{"compound": "alpha-MnMoO4", "space_group": "C2/m", "method": "r2SCAN+D4", "E_f [eV atom⁻¹]": -2.17, "experimental value": "formation enthalpy -284.8 kcal/mol (298 K, solution calorimetry)"}
{"compound": "FeNi3Rh2", "space_group": "C2/m", "method": "r²SCAN", "remark": "metallic, and in good metals electrons carry most of the heat", "K/G": 2.54, "longitudinal elastic wave velocity (v_l) [km s⁻¹]": 5.76, "sound velocity v_T (shear mode) [km s⁻¹]": 2.92, "mean sound velocity v_m [km s⁻¹]": 3.28, "Debye temperature [K]": 425, "κ_ph,min [W/(m·K)]": 1.2}
{"compound": "epsilon-Cu3Sn", "space_group": "Pmmn", "system": "+3.6% shear strain between [100] and [010]", "method": "GGA-PBEsol", "theoretical electronic band gap [eV]": 0.00, "experimental value": "unstrained Cu3Sn (phase not stated): band gap 0 eV (a metal, no gap)"}
{"compound": "ordered GeSe0.75S0.25", "space_group": "P-1", "system": "S self-interstitial, in the growth that favours it most", "method": "r2SCAN+rVV10 with HSE06 band edges", "remark": "further charges may be stable", "formation energy in the +2 charge state with the Fermi level at the valence band maximum [eV]": 1.51, "formation energy in the +1 charge state with the Fermi level at the valence band maximum [eV]": 1.91, "formation energy in the 0 charge state with the Fermi level at the valence band maximum [eV]": 1.74, "formation energy in the -2 charge state with the Fermi level at the valence band maximum [eV]": 3.73}
{"compound": "bcc SF6", "space_group": "Im-3m", "system": "at 2 GPa", "method": "HSE06+D3", "remark": "without LO-TO splitting", "highest Γ-point phonon frequency [cm⁻¹]": 908}
{"compound": "Cu2HgGeTe2Se2", "space_group": "C2", "system": "N incorporated on the Te sublattice, in the growth that favours it most", "method": "r2SCAN+rVV10 with HSE06 band edges", "defect formation energy with E_F halfway between the VBM and CBM [eV]": 2.92}
{"compound": "Nb4N5", "space_group": "I4/m", "method": "PBEsol+DMFT", "largest paramagnetic-state d-shell local moment at long times [Bohr magnetons]": 0.031, "highest instantaneous on-site magnetic moment of the d electrons [Bohr magnetons]": 1.552, "mass enhancement factor": 1.070}
{"compound": "GaTe", "space_group": "R-3m", "method": "r2SCAN with spin–orbit coupling", "remark": "The undoped crystal's own electrons and holes change the coefficient by 10 μV/K or more up to 10¹⁸ per cm³ at 600 K and up to 10¹⁹ at 900 K, and the second set's often at heavier doping and lower temperature too. Those values, of which some even have their sign reversed, hang on the gap, and on giving electrons and holes the same relaxation time. r2SCAN usually makes a gap too narrow. HSE06 gives these bands a gap of 0.69 eV", "thermopower of the undoped material at 300 K assuming DOS-proportional scattering [μV K⁻¹]": 288, "thermopower of the undoped material at 600 K assuming DOS-proportional scattering [μV K⁻¹]": 115, "thermopower of the undoped material at 900 K assuming DOS-proportional scattering [μV K⁻¹]": 57}
{"compound": "Sn4SbTe5", "space_group": "I4/m", "method": "r2SCAN+rVV10", "theoretical band gap including spin-orbit coupling [eV]": 0.00}
{"compound": "ordered PdIn0.75Al0.25", "space_group": "P4/mmm", "method": "r²SCAN", "hyperbolic window width [eV]": 0.00, "interband ε_2 averaged over 800–2500 nm": 8.2}
{"compound": "Li2O2", "space_group": "P-62m", "method": "r²SCAN", "DOS effective mass m_d* of the conduction band [mₑ]": 3.1, "N_c at 300 K [cm^-3]": 1.4e+20, "E_CB2 − E_CB1 [eV]": 0.07, "hole effective mass m_p* [mₑ]": 2.3, "density-of-states mass m_d* for holes [mₑ]": 3.9, "hole effective density of states (Nv) at 300 K [cm^-3]": 1.9e+20}
{"compound": "Rb2TaNbO6", "space_group": "Amm2", "method": "GGA-PBEsol", "lowest zone-centre optic mode frequency (negative when imaginary) [cm⁻¹]": -25.38, "mean clamped-ion dielectric constant": 5.529, "n_avg (long-wavelength limit, mean over directions)": 2.351}
{"compound": "VPd3", "space_group": "P6_3/mmc", "method": "r²SCAN", "absorptive part of the interband relative permittivity at 3 eV": 18, "absorptive part of the interband relative permittivity at 5 eV": 5.9}
{"compound": "BaSiF", "space_group": "R-3m", "method": "r²SCAN", "energy above the ground-state hull [meV/atom]": 78, "E_coh [eV atom⁻¹]": 4.77, "ρ [g cm⁻³]": 4.43}
{"compound": "ordered BaTe0.5Se2.5", "space_group": "Cm", "method": "r2SCAN+rVV10", "electric field gradient V_zz at Te [×10²¹ V/m²]": -81.0, "EFG asymmetry (Te)": 0.22}
{"compound": "AlInAs2(100) (P-4m2) [zincblende (110)]/GaSb(110) (F-43m) heterointerface", "method": "r2SCAN+rVV10", "remark": "not checked against measurements", "valence band offset ΔE_v (positive if lower in the substrate) [eV]": -0.89, "conduction band offset ΔE_c (positive if lower in the substrate) [eV]": -0.05}
{"compound": "CaFe2Ni3", "space_group": "P6/mmm", "method": "r²SCAN", "stiffness coefficient c11 [GPa]": 206, "stiffness coefficient c12 [GPa]": 63.4, "stiffness coefficient c13 [GPa]": 88.5, "stiffness coefficient c33 [GPa]": 290, "stiffness coefficient c44 [GPa]": 71.1}
{"compound": "CuBr(110) (F-43m)/AlGaAs2(100) (P-4m2) [zincblende (110)] heterointerface, coincidence cell 3", "method": "r2SCAN+rVV10", "remark": "this method missed its lab check", "valence band offset ΔE_v (positive if lower in the substrate) [eV]": 0.14, "conduction band offset ΔE_c (positive if lower in the substrate) [eV]": -0.36}
{"compound": "SrFeGa3", "space_group": "Pm-3m", "method": "r2SCAN with spin–orbit coupling", "orbital moment of Fe for a-axis magnetisation [Bohr magnetons]": 0.037}
{"compound": "CrGeAl2", "space_group": "I4/mmm", "system": "+3.6% shear strain between [100] and [001]", "method": "GGA-PBEsol", "magnetization M [μB per atom]": 0.00}
{"compound": "RaIr2O6", "space_group": "P-31m", "method": "r²SCAN", "m_n* parallel to the (001) plane [mₑ]": 0.73, "effective mass of electrons along the crystallographic c axis [mₑ]": 3.4}
{"compound": "La2ZnAl", "space_group": "P4/mmm", "system": "(100) surface, ending in 2 La over ZnAl and, on the other side, ending in ZnAl over 2 La", "method": "r²SCAN", "surface energy averaged over both terminations [J m-2]": 1.16, "tensile surface stress averaged over both faces and all in-plane directions [N/m]": 0.8}
{"compound": "KNa2AuO2", "space_group": "Pnnm", "system": "hole transport", "method": "r2SCAN with spin–orbit coupling", "remark": "The holes are so heavy that they may hop rather than move in bands, which the calculation assumes", "Seebeck coefficient at 600 K and a carrier concentration of 1e+18 cm⁻³ [μV K⁻¹]": 826, "Seebeck coefficient at 600 K and a carrier concentration of 1e+19 cm⁻³ [μV K⁻¹]": 628, "Seebeck coefficient at 600 K and a carrier concentration of 1e+20 cm⁻³ [μV K⁻¹]": 429, "Seebeck coefficient at 600 K and a carrier concentration of 1e+21 cm⁻³ [μV K⁻¹]": 229}
{"compound": "LiPN2", "space_group": "I-42d", "method": "r²SCAN", "electric field gradient V_zz at N [×10²¹ V/m²]": 5.63, "EFG asymmetry (N)": 0.49, "magnitude of e²qQ/h at the N site [MHz]": 2.78, "highest nuclear quadrupole resonance frequency of nitrogen [MHz]": 2.42}
{"compound": "spinel MnSc2Se4", "method": "r²SCAN", "square root of the per-axis mean-square displacement (MSD) of Mn at 298 K [angstrom]": 0.105, "square root of the per-axis mean-square displacement (MSD) of Sc at 298 K [angstrom]": 0.103, "square root of the per-axis mean-square displacement (MSD) of Se at 298 K [angstrom]": 0.098}
{"compound": "Rb2NbBr4Cl2", "space_group": "I4/mmm", "method": "r2SCAN+rVV10 shifted to the HSE06 gap", "theoretical absorption onset energy minus bandgap [eV]": 0.26, "direct-transition absorption onset at α = 10 × 10⁴ cm⁻¹ [eV]": 3.02, "direct contribution to the absorption coefficient at 589 nm [per μm]": 0.042, "limiting efficiency of a 0.5-micrometre-thick solar cell based on the direct absorption spectrum [%]": 4.5}
{"compound": "BaGaSb", "space_group": "P3m1", "method": "r²SCAN", "E_f [eV atom⁻¹]": -0.83}
{"compound": "BiScO4", "space_group": "I4_1md", "method": "HSE", "theoretical electronic band gap [eV]": 1.39}
{"compound": "Mg2Pd5Sn", "space_group": "Pbam", "system": "(201) surface", "method": "r²SCAN", "E_vac − E_F [eV]": 4.46}
{"compound": "PSF3", "space_group": "Pmn2_1", "method": "r2SCAN+D3(BJ)", "remark": "without LO-TO splitting", "highest Γ-point phonon frequency [cm⁻¹]": 952}
{"compound": "Sc4Sb3", "space_group": "C2/m", "method": "r²SCAN", "total spin moment (SOC included) [μB per formula unit]": 1.43}
{"compound": "Pd6ZnSi", "space_group": "I4/mmm", "method": "r²SCAN", "absorptive part of the interband relative permittivity at 3 eV": 10, "absorptive part of the interband relative permittivity at 5 eV": 5.2}